Crystal  Space group  System  Theory  Median heat-carrier MFP [nm]  Median heat-carrier speed [km/s]  Median relaxation time of heat-carrying phonons [ps]
Sr3AcMn2O8  Amm2  at 600 K  r²SCAN+U  12  3.1  4.0
27R-SiC  -  temp. 600 K  r2SCAN  120  6.8  16
MgTeO4  No. 14  temp. 600 K  r2SCAN  21  4.0  4.9
La4N2Te2S  C2/m  at 300 K  r²SCAN+rVV10  19  2.0  11
Ba2SnSe2S2  No. 11  temp. 300 K  r²SCAN+rVV10  13  1.8  6.9
rhombohedral PrAlO3  -  temp. 600 K  r2SCAN  1.6  3.4  0.47
Rb2TiSi3O9  No. 176  temp. 300 K  r2SCAN  5.4  2.7  3.3
BaSc2(P2O7)2  No. 2  temp. 300 K  r2SCAN  7.6  2.5  3.6